monoclinic CuO6V2 (C2/m) by BLYP => unit cell volume 241.6 Å³, number of formula units Z 2
tetragonal Al2GaIn2N5 (I-4m2) by PBEsol => volume of the conventional unit cell (20 atoms) 249.8 Å³
monoclinic B4Ir3OsY2 (C2) by PBE => unit cell volume 295.2 Å³, number of formula units Z 2
Ni2PbO4 (Fd-3m) by PBEsol+U => cell volume (Z = 8) 639.8 Å³